Simulation summary

PBEsol, with the gap widened to HSE06's run on BeMgSe2 [I-42d, no. 122] finished: electronic permittivity with the gap widened to HSE06's = 4.9, static permittivity with the gap widened to HSE06's = 7.5
PBEsol, with the gap widened to HSE06's run on MoSSe [P-3m1, no. 164] finished: electronic permittivity with the gap widened to HSE06's = 11.1, static permittivity with the gap widened to HSE06's = 11.4
PBEsol, with the gap widened to HSE06's run on Ag2BeS4Sn [I-42m, no. 121] finished: electronic permittivity with the gap widened to HSE06's = 6.9, static permittivity with the gap widened to HSE06's = 10.2
PBEsol, with the gap widened to HSE06's run on BeCdSe2 [Pna2_1, no. 33] finished: electronic permittivity with the gap widened to HSE06's = 5.9, static permittivity with the gap widened to HSE06's = 9.1